First-principles data

crystal & symmetry & method & remark & result \\
\hline
monoclinic Ca2ZrVO6 & P21/c, #14 & r2SCAN+U shifted to the HSE06 gap & - & computed blueshift of the absorption onset from the bandgap 0.26 eV; direct absorption edge (α = 10 μm⁻¹) 2.88 eV; direct absorption coefficient at 589 nm 0.00 per μm; ideal PCE at 0.5 μm absorber thickness (direct transitions only) 6.6 % \\
LiTl3Pu2S6 & C2/m & r2SCAN+rVV10 shifted to the HSE06 gap & - & computed blueshift of the absorption onset from the bandgap 0.34 eV; direct absorption edge (α = 10 μm⁻¹) 1.79 eV; direct absorption coefficient at 589 nm 8.8 per μm; ideal PCE at 0.5 μm absorber thickness (direct transitions only) 26.1 % \\
triclinic Na2AgICl6 & P1, #1 & r2SCAN+rVV10 shifted to the HSE06 gap & - & computed blueshift of the absorption onset from the bandgap 0.02 eV; direct absorption edge (α = 10 μm⁻¹) 1.86 eV; ideal PCE at 0.5 μm absorber thickness (direct transitions only) 26.5 % \\
triclinic BaCu2Te2Se6 & P-1, #2 & r2SCAN+rVV10 shifted to the HSE06 gap & - & computed blueshift of the absorption onset from the bandgap 0.14 eV; direct absorption edge (α = 10 μm⁻¹) 0.76 eV; ideal PCE at 0.5 μm absorber thickness (direct transitions only) 10.1 % \\
Cs2MoS4 & Pnma & r2SCAN+rVV10 shifted to the HSE06 gap & - & computed blueshift of the absorption onset from the bandgap 0.09 eV; direct absorption edge (α = 10 μm⁻¹) 2.80 eV; direct absorption coefficient at 589 nm 0.00 per μm; ideal PCE at 0.5 μm absorber thickness (direct transitions only) 10.0 % \\
MgHgTe2 & I-42d & r2SCAN+rVV10 shifted to the HSE06 gap & - & computed blueshift of the absorption onset from the bandgap 0.03 eV; direct absorption edge (α = 10 μm⁻¹) 2.57 eV; direct absorption coefficient at 589 nm 5.0 per μm; ideal PCE at 0.5 μm absorber thickness (direct transitions only) 28.4 % \\
trigonal Cs3KMo2S8 & P-3m1, #164 & r2SCAN+rVV10 shifted to the HSE06 gap & - & computed blueshift of the absorption onset from the bandgap 0.22 eV; direct absorption edge (α = 10 μm⁻¹) 2.83 eV; direct absorption coefficient at 589 nm 0.00 per μm; ideal PCE at 0.5 μm absorber thickness (direct transitions only) 7.2 % \\
rhombohedral LaAcAs2 & R-3m, #166 & r2SCAN+rVV10 shifted to the HSE06 gap & - & computed blueshift of the absorption onset from the bandgap 0.38 eV; direct absorption edge (α = 10 μm⁻¹) 0.87 eV; direct absorption coefficient at 589 nm 26 per μm; ideal PCE at 0.5 μm absorber thickness (direct transitions only) 1.4 % \\
orthorhombic SrLa2Se4 & Pnma, #62 & r2SCAN+rVV10 shifted to the HSE06 gap & - & computed blueshift of the absorption onset from the bandgap 0.56 eV; direct absorption edge (α = 10 μm⁻¹) 3.15 eV; direct absorption coefficient at 589 nm 0.00 per μm; ideal PCE at 0.5 μm absorber thickness (direct transitions only) 6.6 % \\
monoclinic PoSeS & P21/m, #11 & r2SCAN shifted to the HSE06 gap+SOC & - & computed blueshift of the absorption onset from the bandgap 0.31 eV; direct absorption edge (α = 10 μm⁻¹) 1.15 eV; direct absorption coefficient at 589 nm 50 per μm; ideal PCE at 0.5 μm absorber thickness (direct transitions only) 7.1 % \\
InCrSbO6 & P42nm & r2SCAN+U shifted to the HSE06 gap & - & computed blueshift of the absorption onset from the bandgap 0.09 eV; direct absorption edge (α = 10 μm⁻¹) 2.42 eV; direct absorption coefficient at 589 nm 0.00 per μm; ideal PCE at 0.5 μm absorber thickness (direct transitions only) 18.3 % \\
monoclinic Tl3Sc2CrSe6 & C2/m, #12 & r2SCAN+rVV10 shifted to the HSE06 gap & - & computed blueshift of the absorption onset from the bandgap 0.66 eV; direct absorption edge (α = 10 μm⁻¹) 2.43 eV; direct absorption coefficient at 589 nm 6.8 per μm; ideal PCE at 0.5 μm absorber thickness (direct transitions only) 12.0 % \\
monoclinic IrAsP & P21, #4 & r2SCAN shifted to the HSE06 gap & - & computed blueshift of the absorption onset from the bandgap 0.72 eV; direct absorption edge (α = 10 μm⁻¹) 2.08 eV; direct absorption coefficient at 589 nm 10 per μm; ideal PCE at 0.5 μm absorber thickness (direct transitions only) 13.5 % \\
hexagonal Ca2Co3O8 & P63mc, #186 & r2SCAN+U shifted to the HSE06 gap & - & computed blueshift of the absorption onset from the bandgap 0.01 eV; direct absorption edge (α = 10 μm⁻¹) 2.43 eV; direct absorption coefficient at 589 nm 0.00 per μm; ideal PCE at 0.5 μm absorber thickness (direct transitions only) 18.6 % \\
rhombohedral Rb4LaU3Te8 & R-3m, #166 & r2SCAN+rVV10 shifted to the HSE06 gap & - & computed blueshift of the absorption onset from the bandgap 0.00 eV; direct absorption edge (α = 10 μm⁻¹) 1.42 eV; direct absorption coefficient at 589 nm 8.2 per μm; ideal PCE at 0.5 μm absorber thickness (direct transitions only) 31.1 % \\
monoclinic Ca2Bi10O17 & Cm, #8 & r2SCAN+rVV10 shifted to the HSE06 gap & - & computed blueshift of the absorption onset from the bandgap 0.28 eV; direct absorption edge (α = 10 μm⁻¹) 3.44 eV; direct absorption coefficient at 589 nm 0.00 per μm; ideal PCE at 0.5 μm absorber thickness (direct transitions only) 14.3 % \\
Ba2NF & R-3m & r2SCAN shifted to the HSE06 gap & - & computed blueshift of the absorption onset from the bandgap 0.20 eV; direct absorption edge (α = 10 μm⁻¹) 2.98 eV; direct absorption coefficient at 589 nm 1.0 per μm; ideal PCE at 0.5 μm absorber thickness (direct transitions only) 20.1 % \\
monoclinic CaMgSn2Se4 & P2/m, #10 & r2SCAN+rVV10 shifted to the HSE06 gap & - & computed blueshift of the absorption onset from the bandgap 0.89 eV; direct absorption edge (α = 10 μm⁻¹) 2.59 eV; direct absorption coefficient at 589 nm 4.1 per μm; ideal PCE at 0.5 μm absorber thickness (direct transitions only) 15.0 % \\
rhombohedral NpZr3N6 & R-3, #148 & r2SCAN shifted to the HSE06 gap & - & computed blueshift of the absorption onset from the bandgap 0.38 eV; direct absorption edge (α = 10 μm⁻¹) 3.03 eV; direct absorption coefficient at 589 nm 0.00 per μm; ideal PCE at 0.5 μm absorber thickness (direct transitions only) 9.9 % \\
triclinic HgWCl4 & P-1, #2 & r2SCAN+U+rVV10 shifted to the HSE06 gap & - & computed blueshift of the absorption onset from the bandgap 0.05 eV; direct absorption edge (α = 10 μm⁻¹) 2.48 eV; direct absorption coefficient at 589 nm 0.00 per μm; ideal PCE at 0.5 μm absorber thickness (direct transitions only) 15.7 % \\
Dy4O4Se3 & Amm2 & r2SCAN shifted to the HSE06 gap & 4f levels left out & computed blueshift of the absorption onset from the bandgap 0.30 eV; direct absorption edge (α = 10 μm⁻¹) 2.38 eV; direct absorption coefficient at 589 nm 0.00 per μm; ideal PCE at 0.5 μm absorber thickness (direct transitions only) 14.0 % \\
trigonal LiInNpCl6 & P-31c, #163 & r2SCAN+rVV10 shifted to the HSE06 gap & - & computed blueshift of the absorption onset from the bandgap 0.20 eV; direct absorption edge (α = 10 μm⁻¹) 2.30 eV; direct absorption coefficient at 589 nm 0.00 per μm; ideal PCE at 0.5 μm absorber thickness (direct transitions only) 14.9 % \\
orthorhombic ScPoI & Pmmn, #59 & r2SCAN+rVV10 shifted to the HSE06 gap & - & computed blueshift of the absorption onset from the bandgap 0.55 eV; direct absorption edge (α = 10 μm⁻¹) 2.21 eV; direct absorption coefficient at 589 nm 7.7 per μm; ideal PCE at 0.5 μm absorber thickness (direct transitions only) 17.7 % \\
triclinic RbMgFe2Br8 & P1, #1 & r2SCAN+U+rVV10 shifted to the HSE06 gap & - & computed blueshift of the absorption onset from the bandgap 0.92 eV; direct absorption edge (α = 10 μm⁻¹) 3.20 eV; direct absorption coefficient at 589 nm 0.00 per μm; ideal PCE at 0.5 μm absorber thickness (direct transitions only) 8.6 % \\